DFT results

We ran r²SCAN on Pt2SnZr (space group Fm-3m, no. 225) and found that its unit cell volume (Z = 4) is 292.3 Å³. We ran r²SCAN on CNNbTa (space group P3m1, no. 156) and found that its unit cell volume is 43.55 Å³ and its number of formula units Z is 1.